Computed values

Compound, Symmetry, System, Theory, Remark, Result
delta-vanadium(III) nitride, -, "neutral vanadium vacancy (Vac_V), V-rich", r²SCAN, -, unrelaxed defect formation energy 3.06 eV; total magnetic moment change ΔM 0.3 Bohr magnetons
PrBr3, P63/m, -, r2SCAN+rVV10, 4f levels left out, calculated lowest direct bandgap 3.86 eV
CuInSeS, Cc, holes, r2SCAN + spin-orbit coupling, "The undoped crystal's own electrons and holes change the coefficient by 10 μV/K or more up to 10¹⁸ per cm³ at 300 K, up to 10¹⁹ at 600 K and up to 10²⁰ at 900 K, and the second set's often at heavier doping and lower temperature too. Those values, of which some even have their sign reversed, hang on the gap, and on giving electrons and holes the same relaxation time. r2SCAN usually makes a gap too narrow. HSE06 gives these bands a gap of 1.00 eV", thermoelectric power (TEP) at 600 K with doping of 1e+18 per cubic centimetre -110 uV/K; thermoelectric power (TEP) at 600 K with doping of 1e+19 per cubic centimetre 320 uV/K; thermoelectric power (TEP) at 600 K with doping of 1e+20 per cubic centimetre 302 uV/K; thermoelectric power (TEP) at 600 K with doping of 1e+21 per cubic centimetre 132 uV/K
LiAuI4, P21/c, -, r2SCAN+rVV10, -, C44 8.8 GPa; C55 9.6 GPa; C66 7.5 GPa; C15 -4.6 GPa; C25 4.0 GPa; C35 -0.2 GPa
orthorhombic InGaAlSb₃, Imm2, hole carriers, r2SCAN + spin-orbit coupling, "The undoped crystal's own electrons and holes change the coefficient by 10 μV/K or more up to 10¹⁸ per cm³ at 600 K and up to 10¹⁹ at 900 K, and the second set's often at heavier doping and lower temperature too. Those values, of which some even have their sign reversed, hang on the gap, and on giving electrons and holes the same relaxation time. r2SCAN usually makes a gap too narrow. HSE06 gives these bands a gap of 0.72 eV", thermoelectric power (TEP) at 900 K with doping of 1e+18 per cubic centimetre -11 uV/K; thermoelectric power (TEP) at 900 K with doping of 1e+19 per cubic centimetre 344 uV/K; thermoelectric power (TEP) at 900 K with doping of 1e+20 per cubic centimetre 192 uV/K; thermoelectric power (TEP) at 900 K with doping of 1e+21 per cubic centimetre 67 uV/K
orthorhombic Y₂TeO₆, P2₁2₁2₁, -, r²SCAN, -, largest linear electro-optic coefficient 0.54 pm/V; largest EO figure of merit n³r 3.87 pm/V; largest electro-optic n³r normalised to the permittivity along the field 0.32 pm/V
Mn₃PtN antiperovskite(110) surface, -, "top layer 2 Mn, then MnPtN and, on the other side, top layer MnPtN, then 2 Mn", r²SCAN, -, mean surface excess energy per unit area 1.85 J m⁻²; mean tensile surface stress averaged over in-plane directions 1.2 N/m
cubic MgPtAuIn, F4̄3m, -, r²SCAN, -, Im ε_inter at ħω = 0.5 eV 48; Im ε_inter at ħω = 0.75 eV 24; Im ε_inter at ħω = 1 eV 25; Im ε_inter at ħω = 1.25 eV 13; Im ε_inter at ħω = 1.5 eV 10; Im ε_inter at ħω = 2 eV 18
NiAs-type MgSe, P63/mmc, at 600 K, r²SCAN, -, frequency below which phonons contribute 50% of κ_L 92 cm⁻¹; frequency below which phonons contribute 90% of κ_L 183 cm⁻¹
monoclinic Ag₂Ga₂Te₃S, C2, hole carriers, r2SCAN + spin-orbit coupling, "The undoped crystal's own electrons and holes change the coefficient by 10 μV/K or more up to 10¹⁸ per cm³ at 900 K, and the second set's often at heavier doping and lower temperature too. Those values hang on the gap, and on giving electrons and holes the same relaxation time. r2SCAN usually makes a gap too narrow. HSE06 gives these bands a gap of 1.32 eV", thermoelectric power (TEP) at 900 K with doping of 1e+18 per cubic centimetre 575 uV/K; thermoelectric power (TEP) at 900 K with doping of 1e+19 per cubic centimetre 449 uV/K; thermoelectric power (TEP) at 900 K with doping of 1e+20 per cubic centimetre 266 uV/K; thermoelectric power (TEP) at 900 K with doping of 1e+21 per cubic centimetre 121 uV/K
tetragonal CaMnCoC₂, I4̄m2, -, r²SCAN, -, average interband ε₂ between 800 and 2500 nm 19
tetragonal NdBi₂O₄I, P4/mmm, N-for-O substitution (N_O), r2SCAN with HSE06 band edges, -, "zero-phonon line (ZPL) for electron capture at q = 0 1.05 eV; ⟨ħω⟩ (e⁻ capture, initial q = 0) 37 meV; classical electron capture barrier ΔE_b (initial charge 0) 0.01 eV"